PET-OMAD-S (machine-learned potential) gives BaPb3F8 (Pm-3m) a unit cell volume of 212.4 Å³, a number of atoms in the cell of 12 and a volume per atom of 17.70 Å³.